At the Eliashberg theory (on r2SCAN's linear response, with PBEsol's spin-orbit correction) level, hexagonal InPb (space group P63/mmc) (spin-orbit: if heavy) shows a coherence length without defects in r2SCAN, with any correction for spin-orbit coupling of 38 nm, a spread of the superconducting gap over the Fermi surface in r2SCAN, with any correction for spin-orbit coupling of 17 % and a product of λ and the phonons' mean square energy in r2SCAN, with any correction for spin-orbit coupling of 59 meV².